At the r²SCAN+SOC level, tolovkite (IrSbS) (space group P213) shows an intrinsic Seebeck coefficient at 900 K with DOS scattering of 677 μV/K.
According to r²SCAN+SOC, α-NaFeO2-type SrHfN2 (space group R-3m) (remark: The undoped crystal's own electrons and holes change the coefficient by 10 μV/K or more up to 10¹⁸ per cm³ at 600 K and up to 10¹⁹ at 900 K, and the second set's often at heavier doping and lower temperature too. Those values, of which some even have their sign reversed, hang on the gap, and on giving electrons and holes the same relaxation time. r2SCAN usually makes a gap too narrow. HSE06 gives these bands a gap of 1.13 eV) has an intrinsic Seebeck coefficient at 300 K with DOS scattering of -110 μV/K, an intrinsic Seebeck coefficient at 600 K with DOS scattering of -212 μV/K and an intrinsic Seebeck coefficient at 900 K with DOS scattering of -228 μV/K.
At the r²SCAN+SOC level, Al2MoO6 (space group P42/mnm) (remark: The undoped crystal's own electrons and holes change the coefficient by 10 μV/K or more up to 10¹⁸ per cm³ at 900 K, and the second set's often at heavier doping and lower temperature too. Those values hang on the gap, and on giving electrons and holes the same relaxation time. r2SCAN usually makes a gap too narrow. HSE06 gives these bands a gap of 2.21 eV) shows an intrinsic Seebeck coefficient at 600 K with DOS scattering of -366 μV/K and an intrinsic Seebeck coefficient at 900 K with DOS scattering of -185 μV/K.
At the r²SCAN+SOC level, ZrSiSe (space group P4/nmm) (remark: The undoped crystal's own electrons and holes change the coefficient by 10 μV/K or more up to 10²⁰ per cm³ at 300 K, up to 10²⁰ at 600 K and up to 10²¹ at 900 K, and the second set's often at heavier doping and lower temperature too. Those values hang on the overlap, and on giving electrons and holes the same relaxation time. r2SCAN can close a real gap. HSE06 gives these bands no gap) shows an intrinsic Seebeck coefficient at 900 K with DOS scattering of 23 μV/K.
According to HSE06+SOC, Ag2HgGeS4 (space group Pc) has an intrinsic Seebeck coefficient at 900 K with DOS scattering of -850 μV/K.
According to r²SCAN+SOC, CuPSe (space group Pnma) (remark: The undoped crystal's own electrons and holes change the coefficient by 10 μV/K or more up to 10²¹ per cm³ at 300 K, up to 10²¹ at 600 K and up to 10²¹ at 900 K, and the second set's often at heavier doping and lower temperature too. Those values, of which some even have their sign reversed, hang on the overlap, and on giving electrons and holes the same relaxation time. r2SCAN can close a real gap) has an intrinsic Seebeck coefficient at 300 K with DOS scattering of -13 μV/K, an intrinsic Seebeck coefficient at 600 K with DOS scattering of -37 μV/K and an intrinsic Seebeck coefficient at 900 K with DOS scattering of -64 μV/K.
According to HSE06+SOC, Ag2GeTe2Se (space group Cmc21) has an intrinsic Seebeck coefficient at 300 K with DOS scattering of -843 μV/K, an intrinsic Seebeck coefficient at 600 K with DOS scattering of -398 μV/K and an intrinsic Seebeck coefficient at 900 K with DOS scattering of -266 μV/K.
According to r²SCAN+SOC, Ga2GeS (space group I-42d) (remark: The undoped crystal's own electrons and holes change the coefficient by 10 μV/K or more up to 10¹⁸ per cm³ at 900 K, and the second set's often at heavier doping and lower temperature too. Those values hang on the gap, and on giving electrons and holes the same relaxation time. r2SCAN usually makes a gap too narrow. HSE06 gives these bands a gap of 1.54 eV) has an intrinsic Seebeck coefficient at 900 K with DOS scattering of -587 μV/K.
At the r²SCAN+SOC level, ErPdP (space group Pnma) (remark: The undoped crystal's own electrons and holes change the coefficient by 10 μV/K or more up to 10¹⁹ per cm³ at 300 K, up to 10²⁰ at 600 K and up to 10²⁰ at 900 K, and the second set's often at heavier doping and lower temperature too. Those values, of which some even have their sign reversed, hang on the overlap, and on giving electrons and holes the same relaxation time. r2SCAN can close a real gap. In the DFT code and without spin-orbit coupling, HSE06 gives these bands no gap) shows an intrinsic Seebeck coefficient at 300 K with DOS scattering of 26 μV/K, an intrinsic Seebeck coefficient at 600 K with DOS scattering of 47 μV/K and an intrinsic Seebeck coefficient at 900 K with DOS scattering of 53 μV/K.
According to HSE06+SOC, HfZrTiNi2Pd2As4 (space group Pm) has an intrinsic Seebeck coefficient at 300 K with DOS scattering of 5 μV/K, an intrinsic Seebeck coefficient at 600 K with DOS scattering of -2 μV/K and an intrinsic Seebeck coefficient at 900 K with DOS scattering of 2 μV/K.
According to r²SCAN+SOC, Ag2CdGeS4 (space group Pna21) has an intrinsic Seebeck coefficient at 900 K with DOS scattering of -692 μV/K.
According to r²SCAN+SOC, La2CuS4 (space group P21/c) has an intrinsic Seebeck coefficient at 900 K with DOS scattering of 508 μV/K.
According to HSE06+SOC, ScIr3Si7 (space group R-3c) has an intrinsic Seebeck coefficient at 300 K with DOS scattering of 71 μV/K, an intrinsic Seebeck coefficient at 600 K with DOS scattering of 58 μV/K and an intrinsic Seebeck coefficient at 900 K with DOS scattering of 50 μV/K.
At the r²SCAN+SOC level, CuInZrSe2S (space group Cmcm) (remark: The undoped crystal's own electrons and holes change the coefficient by 10 μV/K or more up to 10¹⁸ per cm³ at 600 K and up to 10¹⁹ at 900 K, and the second set's often at heavier doping and lower temperature too. Those values hang on the gap, and on giving electrons and holes the same relaxation time. r2SCAN usually makes a gap too narrow. HSE06 gives these bands a gap of 0.79 eV) shows an intrinsic Seebeck coefficient at 300 K with DOS scattering of 592 μV/K, an intrinsic Seebeck coefficient at 600 K with DOS scattering of 299 μV/K and an intrinsic Seebeck coefficient at 900 K with DOS scattering of 174 μV/K.
According to r²SCAN+SOC, Bi4GeS7 (space group Cm) (remark: The undoped crystal's own electrons and holes change the coefficient by 10 μV/K or more up to 10¹⁹ per cm³ at 600 K and up to 10²⁰ at 900 K, and the second set's often at heavier doping and lower temperature too. Those values, of which some even have their sign reversed, hang on the gap, and on giving electrons and holes the same relaxation time. r2SCAN usually makes a gap too narrow. HSE06 gives these bands a gap of 0.56 eV) has an intrinsic Seebeck coefficient at 300 K with DOS scattering of -561 μV/K, an intrinsic Seebeck coefficient at 600 K with DOS scattering of -283 μV/K and an intrinsic Seebeck coefficient at 900 K with DOS scattering of -192 μV/K.
At the HSE06+SOC level, MgZnSi2As4 (space group I-4) shows an intrinsic Seebeck coefficient at 900 K with DOS scattering of -456 μV/K.